Computed values

When CaZrAs2O8 in I-4m2 is calculated with r2SCAN, the rms displacement at 298 K (O, c) is 0.076 Å and the rms displacement at 298 K (O, perpendicular to c) is 0.097 Å.
When C40H28N2NiO6 in P-1 is calculated with r2SCAN+rVV10, the energy above hull is 211 meV/atom, the cohesive energy is 5.38 eV/atom and the density is 1.58 g/cm³.
We ran r2SCAN with spin–orbit coupling on Nb2Rh2InSb in I-42d (remark: The undoped crystal's own electrons and holes change the coefficient by 10 μV/K or more up to 10¹⁸ per cm³ at 600 K and up to 10¹⁹ at 900 K, and the second set's often at heavier doping and lower temperature too. Those values hang on the gap, and on giving electrons and holes the same relaxation time. HSE06 gives these bands a gap of 0.82 eV) and found that its undoped Seebeck coefficient (300 K) is -89 μV/K, its undoped Seebeck coefficient (600 K) is -50 μV/K and its undoped Seebeck coefficient (900 K) is -35 μV/K.
When Ag3Ti2 in Cmcm is calculated with r2SCAN, the formation energy is 0.02 eV per atom.
When ScMgCoPt in F-43m is calculated with r2SCAN, the volume is 15.9 Å³ per atom.
We ran r2SCAN+rVV10 on C10H18CuN2O8 in P21/c and found that its electron density of states mass is 11 m_e, its effective density of conduction states at 300 K is 9e+20 per cm³, its distance to the next conduction band of its spin is 1.73 eV, its hole mass is 13 m_e, its hole density of states mass is 9.8 m_e and its effective density of valence states at 300 K is 7.7e+20 per cm³.
We ran PBEsol on Co2B in C2/m and found that its longitudinal speed of sound in a polycrystal is 6.968 km/s, its transverse speed of sound in a polycrystal is 3.430 km/s and its elastic Debye temperature is 560.7 K.
We ran r2SCAN+D3(BJ) on Mo2ReS4Se2 in Cm (-0.75% biaxial strain in the (001) plane) (remark: doubtful: the average over energy may be far from the value at the Fermi level itself, and can even change the other way) and found that its density of states within about 0.2 eV of the Fermi level is 0.546 states/eV per atom.
We ran r2SCAN with spin–orbit coupling on Th2N2Te in I4/mmm and found that its undoped carriers of each sign (900 K) is 3.6e+15 per cm³.
We ran HSE06 on LiBa4CuO10C2 in I-42m and found that its electronic permittivity is 3.44, its refractive index is 1.86, its birefringence is 0.077, its reflectance below the gap is 0.090 and its electronic polarisability is 27.1 Å³ per formula unit.
When C14H20Cl4N2O4U in P-1 is calculated with r2SCAN+rVV10, the elastic constant (C44) is 6.0 GPa, the elastic constant (C55) is 9.5 GPa, the elastic constant (C66) is 10.7 GPa, the elastic constant (C14) is 2.6 GPa, the elastic constant (C15) is -2.0 GPa and the elastic constant (C16) is -6.6 GPa.
When SnAuLa3Se7 in P63 is calculated with HSE06, the computed band gap is 2.18 eV.